Task: estimate the r²SCAN result for the Zr-Au-Al compound Zr2AuAl (Pmmm).
Answer: density of states at the Fermi energy 0.70 per eV per atom

Task: estimate the r²SCAN+U result for the barium yttrium chromium oxide Ba2YCr3O7 (Pmmm) (at a temperature of 600 K).
Answer: median phonon mean free path for heat conduction 6.0 nm, median velocity of the phonons responsible for heat conduction 3.1 km s⁻¹ and median lifetime of heat-carrying phonons 2.9 ps

Task: estimate the r²SCAN result for the sodium palladium selenide Na2PdSe2 (Cmc21).
Answer: theoretical density 4.58 g/cm^3, ΔE vs. competing phases -38 meV per atom and crystal binding energy relative to isolated atoms 3.21 eV/atom

Task: estimate the r²SCAN result for AgSiF6 (P-1).
Answer: electric field gradient (EFG) Vzz at silver nuclei -24.1 ×10²¹ V/m², ηQ(Ag) 0.08, electric field gradient (EFG) Vzz at silicon nuclei -3.21 ×10²¹ V/m² and ηQ(Si) 0.05

Q: What does HSE give for Rb2KMnF6 (I4/m)?
A: The max abs(m) in Mn atomic spheres is 3.30 Bohr magnetons.

Q: What does MS1 give for the rubidium calcium thorium oxide Rb2CaThO4 (P2/m) (+3.6% isotropic strain within the (010) plane)?
A: The ΔE vs. the undeformed cell is 18.70 meV per atom and the mean biaxial stress (tension positive) is 4.316 GPa.

Task: estimate the r²SCAN+rVV10 result for Ba2MgSe3 (Pnma).
Answer: 5p orbital population per Ba atom (occupied states) 6.0, barium 5p band centre (filled states only, valence band top at zero) -12.15 eV, 4p orbital population per Se atom (occupied states) 5.4 and selenium 4p band centre (filled states only, valence band top at zero) -1.30 eV

Q: What does HSE give for SrCuGa (P4/nmm)?
A: The electronic density of states near the Fermi level (within about 0.2 eV) is 0.550 states/eV per atom.

Task: estimate the HSE06 + spin-orbit coupling result for holes in titanium tin oxide Ti7Sn3O20 (Cmmm).
Answer: Seebeck coefficient at 600 K and a carrier concentration of 1e+18 cm⁻³ 651 μV K⁻¹, Seebeck coefficient at 600 K and a carrier concentration of 1e+19 cm⁻³ 453 μV K⁻¹, Seebeck coefficient at 600 K and a carrier concentration of 1e+20 cm⁻³ 260 μV K⁻¹ and Seebeck coefficient at 600 K and a carrier concentration of 1e+21 cm⁻³ 99 μV K⁻¹

Task: estimate the r²SCAN result for the Ti-Pd-Cu compound TiPd6Cu5 (Cmmm).
Answer: mean net atomic charge of Ti from Bader analysis 1.60 e, mean net atomic charge of Pd from Bader analysis -0.42 e and mean net atomic charge of Cu from Bader analysis 0.18 e

Task: estimate the r²SCAN+rVV10 shifted to the HSE06 gap result for the mercury cadmium sulfide HgCd4S5 (R3m).
Answer: calculated optical absorption onset relative to Eg 0.03 eV, direct absorption onset at α = 10 μm⁻¹ 2.99 eV, direct contribution to the absorption coefficient at 589 nm 6.7 per μm and ideal solar conversion efficiency of a 0.5 micron thick PV cell without phonon-assisted absorption 29.9 %

In the lab, AgGaS2 (I-42d) shows a Poisson's ratio of 0.37 and a Debye temperature of 255 K (single crystal).
Q: What does SevenNet-0+D3(BJ) (machine-learned potential) give for the silver gallium sulfide AgGaS2 (P-4m2)?
A: The single-crystal elastic constant C44 is 19.49 GPa, the Voigt-Reuss-Hill Poisson ratio ν_VRH is 0.377, the vL (polycrystal) is 4.321 km s⁻¹, the transverse elastic wave velocity in the polycrystal is 1.922 km s⁻¹ and the Debye temperature from elastic wave velocities is 233.3 K.

Task: estimate the r²SCAN result for the magnesium copper phosphide MgCu3P2 (C2/m).
Answer: free-carrier plasma energy without interband screening 3.23 eV, lowest principal unscreened plasma frequency 2.99 eV, first (lowest) plasmon energy 17.79 eV, solar absorptance of an opaque sample 56 %, visible transmittance T_vis at a film thickness of 10 nm 29 % and spectral width of the hyperbolic regime 0.00 eV

Task: estimate the GGA-PBEsol result for Li2CdSiSe2STe (Cm) (+1.6% isotropic strain within the (001) plane).
Answer: ΔE vs. the undeformed cell 1.991 meV per atom and mean biaxial stress (tension positive) 0.818 GPa

Q: What does r²SCAN give for the Ca-Mg-In-Ga compound Ca3Mg3InGa2 (P-62m)?
A: The PDOS(EF) of calcium 3d orbitals per eV per atom of Ca is 0.41, the PDOS(EF) of indium 5s orbitals per eV per atom of In is 0.028, the PDOS(EF) of indium 5p orbitals per eV per atom of In is 0.81, the PDOS(EF) of gallium 4s orbitals per eV per atom of Ga is 0.013 and the PDOS(EF) of gallium 4p orbitals per eV per atom of Ga is 1.00.

Task: estimate the r²SCAN + spin-orbit coupling result for La2N2S (C2/c) (remark: The undoped crystal's own electrons and holes change the coefficient by 10 μV/K or more up to 10¹⁹ per cm³ at 900 K, and the second set's often at heavier doping and lower temperature too. Those values hang on the gap, and on giving electrons and holes the same relaxation time. r2SCAN usually makes a gap too narrow. HSE06 gives these bands a gap of 1.26 eV).
Answer: σ/τ in the direction of maximum conductivity at zero doping and T = 600 K 0.0074 ×10¹⁸ per Ω m s, σ/τ in the direction of maximum conductivity at zero doping and T = 900 K 0.23 ×10¹⁸ per Ω m s, σ/τ (no doping, second principal direction, T = 600 K) 0.0039 ×10¹⁸ per Ω m s, σ/τ (no doping, second principal direction, T = 900 K) 0.10 ×10¹⁸ per Ω m s, undoped σ/τ along the least conducting axis at 600 K 0.0022 ×10¹⁸ per Ω m s and undoped σ/τ along the least conducting axis at 900 K 0.057 ×10¹⁸ per Ω m s

Q: What does r²SCAN give for the gallium germanide Ga3Ge (P4/mmm)?
A: The imaginary dielectric function ε2 (interband only) at 3 eV is 6.3 and the imaginary dielectric function ε2 (interband only) at 5 eV is 1.3.

Q: What does HSE give for 4H-Ge (P63/mmc) (uniaxially strained by -2.4% along [11-20])?
A: The mean strain normal to the load axis is 0.417 %.

Q: What does r²SCAN+rVV10 give for TiSi2(010) [Cmcm] on an ErAs(100) [Fm-3m] substrate?
A: The work of separation (WoS) is 1.74 J/m2, the shortest nearest-neighbour distance across the interface is 2.56 angstrom and the ΔΦ (film relative to the substrate) is -0.39 eV.

Task: estimate the r²SCAN result for the Mg-Zn compound Mg4Zn5 (I4/mmm).
Answer: density of states at the Fermi energy 0.29 per eV per atom

Task: estimate the LDA result for the magnesium lead sulfide MgPb3S4 (P3m1).
Answer: CBM effective mass 0.48 m0

Task: estimate the r²SCAN with HSE06 band edges result for La at the Sr position (LaSr) in Sr2Zn2O2SeS (P3m1) (lattice site 1a (0 0 0), growth environment most favourable for its incorporation).
Answer: formation energy in the +1 charge state with the Fermi level at the valence band maximum -1.83 eV, formation energy in the 0 charge state with the Fermi level at the valence band maximum 1.24 eV and formation energy in the -1 charge state with the Fermi level at the valence band maximum 5.10 eV

Q: What does r²SCAN give for a complex of C at the S position and C at the S position (CS–CS) in 2H-MoS2?
A: The charge-state transition level (0/−) referenced to the VBM is 0.23 eV and the charge-state transition level (−/2−) referenced to the VBM is 0.67 eV.

Q: What does HSE give for Ga at the Ge position (GaGe) in amorphous O66.67Ge33.33 (remark: this method failed its lab check; a learned potential made the glass; only 3 of 6 sites gave a value; often metastable; the carrier often lies away from the defect)?
A: The standard deviation of the (-1/-2) trap level above EV among sites is 0.07 eV.

Q: What does r²SCAN give for the Sr-Pt-Cu compound Sr4Pt2Cu (R-3m)?
A: The σ_abs/V for a small spherical nanoparticle in water at λ = 400–700 nm is 26 μm²/μm³ and the σ_abs/V for a small spherical nanoparticle in water at λ = 700–1350 nm is 9.4 μm²/μm³.

Task: estimate the r²SCAN+rVV10 result for C12H10Cl2HgN4 (P-1).
Answer: average QTAIM atomic volume of Hg 22.4 Å3, average QTAIM atomic volume of C 10.2 Å3, average QTAIM atomic volume of N 12.9 Å3, average QTAIM atomic volume of H 6.3 Å3 and average QTAIM atomic volume of Cl 33.2 Å3

Task: estimate the r²SCAN result for the Mg-Ag-Ga compound MgAg2Ga2 (R-3m).
Answer: CIE L* 88, CIE a* -1, colour coordinate b* -4 and C*ab 4

Task: estimate the r²SCAN+U result for the gallium vanadium oxide GaV3O8 (Cm).
Answer: elastic stiffness constant C46 -3.0 GPa

Task: estimate the DD-RSH-CAM result for a F monovacancy (VF) in BaZnPF (P4/nmm).
Answer: charge-state transition level (+/0) referenced to the VBM 1.73 eV and charge-state transition level (+/0) under the CBM 0.01 eV

Task: estimate the r²SCAN+rVV10 shifted to the HSE06 gap result for the rubidium promethium uranium sulfide Rb2Pm2US6 (C2/m).
Answer: long-wavelength limit of the optical refractive index n∞ 2.05, ε_inf 4.20, real refractive index (589 nm) 2.12, birefringence Δn at long wavelengths 0.152, refractive-index anisotropy at 589 nm 0.183 and νd 18

Task: estimate the r²SCAN result for V2MoRu (F-43m).
Answer: shear modulus μ 104 GPa and tensile modulus 271 GPa

Q: What does HSE give for the tantalum palladium selenide Ta2PdSe5 (Cmcm)?
A: The calculated bandgap energy is 0.1 eV.